DFT results

According to r2SCAN+rVV10, orthorhombic BrClCr2Te2 (Pmm2) has a single-axis rms displacement u_rms (Cr, 0 K) of 0.045 Å, a single-axis rms displacement u_rms (Te, 0 K) of 0.037 Å, a single-axis rms displacement u_rms (Br, 0 K) of 0.049 Å and a single-axis rms displacement u_rms (Cl, 0 K) of 0.059 Å.
At the r2SCAN level, rhombohedral Ba4LuO12Re2 (R-3m) shows a single-axis rms displacement u_rms (Ba, 0 K) of 0.038 Å, a single-axis rms displacement u_rms (Lu, 0 K) of 0.028 Å, a single-axis rms displacement u_rms (Re, 0 K) of 0.026 Å and a single-axis rms displacement u_rms (O, 0 K) of 0.061 Å.
According to r2SCAN, α-Al4C4Si has a single-axis rms displacement u_rms (Al, 0 K) of 0.045 Å, a single-axis rms displacement u_rms (Si, 0 K) of 0.041 Å and a single-axis rms displacement u_rms (C, 0 K) of 0.050 Å.
According to r2SCAN, trigonal Ca2F2S (P-3m1) has a single-axis rms displacement u_rms (Ca, 0 K) of 0.048 Å, a single-axis rms displacement u_rms (S, 0 K) of 0.050 Å and a single-axis rms displacement u_rms (F, 0 K) of 0.064 Å.
At the r2SCAN+U level, tetragonal As2NiO4 (P42/mbc) shows a single-axis rms displacement u_rms (Ni, 0 K) of 0.040 Å, a single-axis rms displacement u_rms (As, 0 K) of 0.039 Å and a single-axis rms displacement u_rms (O, 0 K) of 0.059 Å.
At the r2SCAN level, orthorhombic MgO3Zn2 (Imm2) shows a single-axis rms displacement u_rms (Mg, 0 K) of 0.050 Å, a single-axis rms displacement u_rms (Zn, 0 K) of 0.043 Å and a single-axis rms displacement u_rms (O, 0 K) of 0.054 Å.
At the r2SCAN+rVV10 level, trigonal Ca(SCN)2·4H2O (P3221) shows a single-axis rms displacement u_rms (Ca, 0 K) of 0.056 Å, a single-axis rms displacement u_rms (C, 0 K) of 0.071 Å, a single-axis rms displacement u_rms (O, 0 K) of 0.079 Å, a single-axis rms displacement u_rms (N, 0 K) of 0.084 Å, a single-axis rms displacement u_rms (H, 0 K) of 0.156 Å and a single-axis rms displacement u_rms (S, 0 K) of 0.067 Å.
According to r2SCAN, LuInO3 (P63cm) has a single-axis rms displacement u_rms (Lu, 0 K) of 0.030 Å, a single-axis rms displacement u_rms (In, 0 K) of 0.032 Å and a single-axis rms displacement u_rms (O, 0 K) of 0.054 Å.
At the r2SCAN level, monoclinic H4K2N2O2Si (P21/c) shows a single-axis rms displacement u_rms (K, 0 K) of 0.062 Å, a single-axis rms displacement u_rms (Si, 0 K) of 0.049 Å, a single-axis rms displacement u_rms (O, 0 K) of 0.070 Å, a single-axis rms displacement u_rms (N, 0 K) of 0.070 Å and a single-axis rms displacement u_rms (H, 0 K) of 0.140 Å.
At the r2SCAN level, triclinic BLaN2 (P-1) shows a single-axis rms displacement u_rms (La, 0 K) of 0.033 Å, a single-axis rms displacement u_rms (B, 0 K) of 0.051 Å and a single-axis rms displacement u_rms (N, 0 K) of 0.056 Å.
At the r2SCAN+U level, cubic CoCr4O8Zn (F-43m) shows a single-axis rms displacement u_rms (Zn, 0 K) of 0.039 Å, a single-axis rms displacement u_rms (Co, 0 K) of 0.039 Å, a single-axis rms displacement u_rms (Cr, 0 K) of 0.035 Å and a single-axis rms displacement u_rms (O, 0 K) of 0.050 Å.